With r2SCAN+U, we obtain for γ-Fe2WO6 a net magnetization of 0.00 Bohr magnetons per atom.
With GGA-PBEsol, we obtain for the FePt4(100) surface (space group I4/m) (6.1 Å slab) a net magnetization of 0.83 Bohr magnetons per atom.
With r²SCAN, we obtain for Y3Fe4B4C3 (space group I4/mmm) a net magnetization of 0.00 Bohr magnetons per atom.
Calculations on Nb6VFe (space group I4/mmm) with r²SCAN yield a net magnetization of 0.00 Bohr magnetons per atom.
Calculations on YCo3Al2 (space group P6/mmm) with r²SCAN yield a net magnetization of 0.00 Bohr magnetons per atom.
Calculations on ZnCoCl4 (space group C222_1) with r2SCAN+U+rVV10 yield a net magnetization of 0.00 Bohr magnetons per atom.
Calculations on Ca2Co (space group C2/m) with r2SCAN+rVV10 yield a net magnetization of 0.00 Bohr magnetons per atom.
Calculations on FeNi5Pd (space group Imm2) with GGA-PBEsol yield a net magnetization of 0.88 Bohr magnetons per atom.
With r²SCAN, we obtain for LiPa2UO8 (space group F222) a net magnetization of 0.08 Bohr magnetons per atom.
Calculations on Ba2UMnS6 (space group Fm-3m) (+1% uniaxial strain along [110]) with HSE yield a net magnetization of 0.50 Bohr magnetons per atom.
Calculations on Sc4Bi3Se (space group P4/mmm) with r2SCAN+rVV10 yield a net magnetization of 0.00 Bohr magnetons per atom.
With r2SCAN+U, we obtain for CuMgGeVO6 (space group P-1) a net magnetization of 0.00 Bohr magnetons per atom.